DFT results

Positive charge carriers (holes) in InGaAlSb3 (Imm2) was studied in r2SCAN+SOC (remark: The undoped crystal's own electrons and holes change the coefficient by 10 μV/K or more up to 10¹⁸ per cm³ at 600 K and up to 10¹⁹ at 900 K, and the second set's often at heavier doping and lower temperature too. Those values, of which some even have their sign reversed, hang on the gap, and on giving electrons and holes the same relaxation time. r2SCAN usually makes a gap too narrow. HSE06 gives these bands a gap of 0.72 eV), where its Seebeck coefficient S at T = 900 K and doping concentration 1e+18 cm⁻³ equals -11 μV/K, its Seebeck coefficient S at T = 900 K and doping concentration 1e+19 cm⁻³ equals 344 μV/K, its Seebeck coefficient S at T = 900 K and doping concentration 1e+20 cm⁻³ equals 192 μV/K and its Seebeck coefficient S at T = 900 K and doping concentration 1e+21 cm⁻³ equals 67 μV/K.
Electron transport in molybdic oxide-II was studied in r2SCAN+SOC, where its Seebeck coefficient S at T = 900 K and doping concentration 1e+18 cm⁻³ equals -734 μV/K, its Seebeck coefficient S at T = 900 K and doping concentration 1e+19 cm⁻³ equals -536 μV/K, its Seebeck coefficient S at T = 900 K and doping concentration 1e+20 cm⁻³ equals -339 μV/K and its Seebeck coefficient S at T = 900 K and doping concentration 1e+21 cm⁻³ equals -153 μV/K.